When the (100) surface of tetragonal yttrium oxide fluoride [P4/nmm] (YOF termination above YOF) is calculated with r²SCAN, the shift of the outer Y atoms toward the vacuum, relative to the slab midplane is -0.17 Å, the shift of the outer O atoms toward the vacuum, relative to the slab midplane is 0.26 Å and the shift of the outer F atoms toward the vacuum, relative to the slab midplane is -0.18 Å.
We ran r²SCAN on FeNi5Al4 [P4/mmm] and found that its number of electrons in occupied 3d states per Fe atom is 6.5, its centroid of the occupied Fe 3d PDOS (EF = 0) is -3.66 eV, its number of electrons in occupied 3d states per Ni atom is 8.9, its centroid of the occupied Ni 3d PDOS (EF = 0) is -2.43 eV, its number of electrons in occupied 3p states per Al atom is 2.4 and its centroid of the occupied Al 3p PDOS (EF = 0) is -4.57 eV.
When Ba4SrTe5 [R-3m] is calculated with HSE, the calculated band gap is 2.29 eV.
When Sr5Ga5Sn [P-6m2] is calculated with r²SCAN, the elastic shear modulus is 23.6 GPa, the elastic modulus is 59.1 GPa, the Poisson's ratio σ is 0.25, the mass per unit volume is 4.96 g/cm3, the incompressibility K is 39.5 GPa and the universal anisotropy factor AU is 0.04.
We ran DD-RSH-CAM on a Se vacancy in Mg2OSe [Pmmn] and found that its (2+/+) double donor level above the valence band is 2.18 eV, its (2+/+) double donor level below the conduction band is 2.10 eV, its (+/0) donor level above the valence band is 2.72 eV, its (+/0) donor level below the conduction band is 1.56 eV, its (0/2-) transition level above the valence band is 3.85 eV and its (0/2-) transition level below the conduction band is 0.43 eV.
When In2NpI4Br2 [C2/m] is calculated with r2SCAN+U, the magnetic moment per atom is 0.00 μB per atom.
We ran r2SCAN+rVV10 on I4/mmm TiH2(101) on P-1 HfZrO4(110) [baddeleyite (110)] and found that its shortest film–substrate distance is 2.00 Å and its interfacial dipole shift is 1.12 eV.
We ran r2SCAN with HSE06's shift on melt-quenched amorphous La0.57Y0.43O0.913N0.391 (remark: a learned potential made the glass) and found that its calculated optical gap E_opt from Tauc extrapolation is 3.042 eV and its refractive index n at λ = 633 nm is 2.297.
We ran r²SCAN on Sc3TaO7 [Cmcm] and found that its bulk modulus B is 187 GPa.
We ran r²SCAN on lead scandium antimonate [C2/c] and found that its [10−1]-direction electron mass is 0.26 mₑ, its electron effective mass along the b axis is 0.47 mₑ and its [101]-direction electron mass is 0.52 mₑ.
We ran MS1 on TiCoAl [I4mm] and found that its E_form is -0.46 eV atom⁻¹.
When a dilute Ru solute in C40 VSi2 [P6422] is calculated with r²SCAN (remark: it replaces V), the solution energy at the solubility limit is 0.36 eV and the volume difference relative to the pure host is -0.4 Å³ per solute atom.